Simulation summary

manganese mononitride (I4/mmm, No. 139) was studied in PET-OMat-S (machine-learned potential), where its volume of the unit cell (Z = 2) equals 33.53 Å³.

SnGe2Se3 (P3m1) was studied in PBE, where its cell volume (6 atoms) equals 150.5 Å³.

Within PET-OMAD-S (machine-learned potential), PbHg3S2Se2 (Fmm2, No. 42) is found to have a volume of the unit cell of 929.8 Å³, a number of atoms in the cell of 32 and a volume per atom of 29.06 Å³.

Within PBEsol, CrTiRu2O8 (P2/m) (remark: doubtful) is found to have a cell volume (Z = 1) of 120.1 Å³ and a volume per atom of 10.01 Å³.

cesium magnesium chloride (R-3m, No. 166) was studied in LDA, where its volume of the conventional unit cell (hexagonal axes) equals 1155 Å³, its number of formula units Z equals 9 and its volume per atom equals 25.67 Å³.

Within MACE-MPA-0 (machine-learned potential), AuInTe2 (R3m) is found to have a unit cell volume (hexagonal axes, Z = 3) of 427.5 Å³ and a volume per atom of 35.62 Å³.

Within PET-OMat-S+D3(BJ) (machine-learned potential), Be4Se3S (P-43m) is found to have a conventional cell volume (8 atoms) of 127.7 Å³.

rutile tantalum dioxide was studied in r²SCAN+rVV10, where its volume of the conventional unit cell equals 69.84 Å³, its number of formula units Z equals 2 and its volume per atom equals 11.64 Å³.